Computed values

YNbN2 (R-3m) by PBEsol+DMFT => linear specific heat coefficient γ 4.096 mJ/(mol K²)
WRh2 (Cmcm) by PBEsol+DMFT => linear specific heat coefficient γ 4.575 mJ/(mol K²)